First-principles data

Calculations on Mn3FePdNi5 in #25 with DFT-PBEsol (remark: doubtful: the cell and its end members may not have kept one structure) yield an energy of mixing from Fe4PdNi5 and Mn4PdNi5 in the Pmmm structure of 16.43 meV/atom.